Computed values

| Formula | Space group | Method | Result |
|---|---|---|---|
| intermetallic SrCu4Ag | R3m | r²SCAN+SOC | volume of the conventional unit cell (hexagonal axes) 306.6 Å³; number of atoms in the cell 18 |
| intermetallic WMo10 | C2/m | DFT-PBEsol | unit-cell volume 337.9 Å³; number of atoms in the cell 22; volume per atom 15.36 Å³ |
| NaBiTe2 | R-3m | DFT (r2SCAN) | conventional cell volume (hexagonal axes, 12 atoms) 396.1 Å³ |
| K4Pu3ZrO12 (potassium plutonium zirconium oxide) | Im-3m | DFT (r2SCAN) | unit cell volume (Z = 2) 599.2 Å³; volume per atom 14.98 Å³ |
| Sm4Si2O7Se3 | I41/amd | DFT (r2SCAN) | cell volume (128 atoms) 2052 Å³ |
| TaNbN2 (tantalum niobium nitride) | P-62m | SevenNet-0 (machine-learned potential) | cell volume V 132.3 Å³; number of formula units Z 3 |
| Hf2C (hafnium carbide) | R-3m | PET-OMAD-S (machine-learned potential) | unit cell volume (hexagonal axes) 145.7 Å³; number of atoms in the cell 9; volume per atom 16.19 Å³ |
| BaSrPtGe (barium strontium platinum germanide) | R3m | DFT-PBEsol | unit cell volume (hexagonal axes) 419.2 Å³; number of atoms in the cell 12 |